Simulation summary

With PBEsol, we obtain for CaGeP2 (space group I-42d) (remark: without LO-TO splitting) a highest phonon wavenumber at q = 0 (without LO–TO splitting) of 398 cm-1.
With r2SCAN, we obtain for Mg2Ag6Zn (space group P42/mnm) a free-carrier plasma energy without interband screening of 6.43 eV, a smallest eigenvalue of the unscreened plasma frequency tensor of 6.09 eV, an energy of the lowest-lying plasmon of 7.54 eV, a plasmonic FOM (−Re ε/Im ε) at 633 nm of 4.7, a solar energy absorption of an opaque layer of 15 % and a T_vis of a 10 nm film of 45 %.
With r²SCAN+U shifted to the HSE06 gap, we obtain for V7O13 (space group P1) a calculated excess of the optical onset over the energy gap of 0.07 eV, a direct absorption onset at α = 10 μm⁻¹ of 1.41 eV, an absorption coefficient at 589 nm from direct transitions of 40 per μm and an ideal solar conversion efficiency of a 0.5 micron thick PV cell without phonon-assisted absorption of 30.3 %.
With r²SCAN + spin-orbit coupling, we obtain for NbOIBr2 (space group C2) a SOC-corrected r2SCAN band gap of 1.31 eV.
Calculations on Ta2NbO8 (space group P-1) with r2SCAN yield an average voltage vs. Li down to 0.05 V of 0.99 V, a Li storage capacity down to 0.05 V of 736 mAh/g and a volume expansion on discharge to 0.05 V vs. Li metal of 83 %.
With r2SCAN, we obtain for K2ZnSi (space group Cmcm) an elastic modulus c44 of 21.8 GPa, an elastic modulus c55 of 7.3 GPa and an elastic modulus c66 of 4.6 GPa.
With r2SCAN, we obtain for Sc2ZrAs2 (space group P4/mbm) a DOS at E_F of 0.50 per eV per atom.
With r²SCAN+rVV10, we obtain for Sc4Bi2SbAs (space group P2/m) a bulk modulus B of 74 GPa.
With r2SCAN, we obtain for Ni3PdSi4 (space group P21/m) a Ni RMS displacement per axis at 0 K of 0.040 Å, a Pd RMS displacement per axis at 0 K of 0.034 Å and a Si RMS displacement per axis at 0 K of 0.048 Å.
With r²SCAN+rVV10, we obtain for AuTa2Se6 (space group C2/m) a spectral reflectance R(λ) at 450 nm of 38 %, a spectral reflectance R(λ) at 550 nm of 37 %, a spectral reflectance R(λ) at 633 nm of 36 % and a spectral reflectance R(λ) at 650 nm of 35 %.
Calculations on Eu2Ta2O7Cl2 (space group C2/m) with r2SCAN yield a cell volume per atom of 14.5 Å^3/atom.
With r2SCAN, we obtain for Y5ZrAl3Si6 (space group Cmmm) a volumetric mass density of 4.42 g/cm³, a ΔE vs. competing phases of 40 meV atom⁻¹, a cohesive energy per atom of 5.08 eV/atom and a DOS at the Fermi level of 0.35 per eV per atom.